Simulation summary

When FeB$_2$ [Pnma] (at T = 300 K) is calculated with r2SCAN, the κ$_L$ along a in a single 100 nm grain is 25 W/m·K, the lattice thermal conductivity κ$_L$ of an individual 100 nm crystallite along the b axis is 29 W/m·K and the phonon thermal conductivity in the c direction inside one 100 nm grain is 28 W/m·K.
When BaIn2Se2S2 [Cccm] (at 300 K) is calculated with r²SCAN+rVV10, the κ$_L$ along a in a single 100 nm grain is 2.3 W/m·K, the lattice thermal conductivity κ$_L$ of an individual 100 nm crystallite along the b axis is 1.4 W/m·K and the phonon thermal conductivity in the c direction inside one 100 nm grain is 1.3 W/m·K.
When AlGa$_2$Te$_3$ [C2/m] (at T = 600 K) is calculated with r²SCAN+rVV10, the κ$_L$ along a in a single 100 nm grain is 0.62 W/m·K, the lattice thermal conductivity κ$_L$ of an individual 100 nm crystallite along the b axis is 3.4 W/m·K and the phonon thermal conductivity in the c direction inside one 100 nm grain is 0.83 W/m·K.
We ran r²SCAN+U on NiLi$_2$O$_3$ [C2/m] (at T = 300 K) and found that its κ$_L$ along a in a single 100 nm grain is 11 W/m·K, its lattice thermal conductivity κ$_L$ of an individual 100 nm crystallite along the b axis is 11 W/m·K and its phonon thermal conductivity in the c direction inside one 100 nm grain is 6.0 W/m·K.
We ran r2SCAN on Sc$_2$SrSi$_3$O$_{10}$ [P2$_1$/m] (at T = 300 K) and found that its κ$_L$ along a in a single 100 nm grain is 4.1 W/m·K, its lattice thermal conductivity κ$_L$ of an individual 100 nm crystallite along the b axis is 3.4 W/m·K and its phonon thermal conductivity in the c direction inside one 100 nm grain is 3.9 W/m·K.
We ran r2SCAN on zircon-type TbPO$_4$ (at T = 600 K) and found that its κ$_L$ along a in a single 100 nm grain is 5.0 W/m·K, its lattice thermal conductivity κ$_L$ of an individual 100 nm crystallite along the b axis is 5.0 W/m·K and its phonon thermal conductivity in the c direction inside one 100 nm grain is 6.1 W/m·K.
When Sr2MnGaO5 [Ima2] (at 600 K) is calculated with r²SCAN+U, the κ$_L$ along a in a single 100 nm grain is 1.6 W/m·K, the lattice thermal conductivity κ$_L$ of an individual 100 nm crystallite along the b axis is 1.8 W/m·K and the phonon thermal conductivity in the c direction inside one 100 nm grain is 2.1 W/m·K.
When YN [P6$_3$/mmc] (at T = 300 K) is calculated with r2SCAN, the κ$_L$ along a in a single 100 nm grain is 14 W/m·K, the lattice thermal conductivity κ$_L$ of an individual 100 nm crystallite along the b axis is 14 W/m·K and the phonon thermal conductivity in the c direction inside one 100 nm grain is 34 W/m·K.
We ran r²SCAN+rVV10 on ThPo$_2$Br$_2$ [C2/m] (at T = 300 K) and found that its κ$_L$ along a in a single 100 nm grain is 0.97 W/m·K, its lattice thermal conductivity κ$_L$ of an individual 100 nm crystallite along the b axis is 0.69 W/m·K and its phonon thermal conductivity in the c direction inside one 100 nm grain is 0.75 W/m·K.
We ran r²SCAN+U on Cr$_2$SrF$_6$ [C2/m] (at T = 300 K) and found that its κ$_L$ along a in a single 100 nm grain is 1.2 W/m·K, its lattice thermal conductivity κ$_L$ of an individual 100 nm crystallite along the b axis is 1.8 W/m·K and its phonon thermal conductivity in the c direction inside one 100 nm grain is 1.5 W/m·K.
We ran r2SCAN on TiYSbO$_6$ [P$\bar{3}$1c] (at T = 300 K) and found that its κ$_L$ along a in a single 100 nm grain is 5.6 W/m·K, its lattice thermal conductivity κ$_L$ of an individual 100 nm crystallite along the b axis is 5.6 W/m·K and its phonon thermal conductivity in the c direction inside one 100 nm grain is 4.7 W/m·K.
We ran r2SCAN on Al$_2$Ca$_4$Si$_2$O$_{11}$ [C2] (at T = 300 K) and found that its κ$_L$ along a in a single 100 nm grain is 3.3 W/m·K, its lattice thermal conductivity κ$_L$ of an individual 100 nm crystallite along the b axis is 2.8 W/m·K and its phonon thermal conductivity in the c direction inside one 100 nm grain is 3.0 W/m·K.
When BaLaCuS3 [Pnma] (at 300 K) is calculated with r2SCAN, the κ$_L$ along a in a single 100 nm grain is 1.3 W/m·K, the lattice thermal conductivity κ$_L$ of an individual 100 nm crystallite along the b axis is 1.8 W/m·K and the phonon thermal conductivity in the c direction inside one 100 nm grain is 1.2 W/m·K.
When MoSeS [P$\bar{3}$m1] (at T = 600 K) is calculated with r²SCAN+rVV10, the κ$_L$ along a in a single 100 nm grain is 19 W/m·K, the lattice thermal conductivity κ$_L$ of an individual 100 nm crystallite along the b axis is 19 W/m·K and the phonon thermal conductivity in the c direction inside one 100 nm grain is 0.56 W/m·K.
We ran r2SCAN on Tb2O(SeO3)2 [P42/ncm] (at 300 K) and found that its κ$_L$ along a in a single 100 nm grain is 1.9 W/m·K, its lattice thermal conductivity κ$_L$ of an individual 100 nm crystallite along the b axis is 1.9 W/m·K and its phonon thermal conductivity in the c direction inside one 100 nm grain is 2.9 W/m·K.
When AlCa$_3$As$_3$ [Pnma] (at T = 600 K) is calculated with r2SCAN, the κ$_L$ along a in a single 100 nm grain is 0.90 W/m·K, the lattice thermal conductivity κ$_L$ of an individual 100 nm crystallite along the b axis is 1.6 W/m·K and the phonon thermal conductivity in the c direction inside one 100 nm grain is 0.78 W/m·K.